Calculated properties

* PtCr [Pmma], (001)-plane biaxial strain: -3%: LDA density of states N(E) averaged over approximately E_F ± 0.4 eV 1.012 states/eV per atom, highest spin moment of any atom 1.866 μ_B [expt.: unstrained PtCr (CuAu (L1_0) type, P4/mmm): ordered moment = 2.24 μB (for Cr, 298 K, neutron diffraction)]